Simulation summary

Calculations on NbAuAl (P-6m2) with PBEsol+DMFT yield an electronic heat capacity coefficient γ of 5.397 mJ/(mol K²).
Calculations on VNi2Si2 (I4/mmm) (on the lattice of TaNi2Si2) with PBEsol+DMFT yield an electronic heat capacity coefficient γ of 11.970 mJ/(mol K²).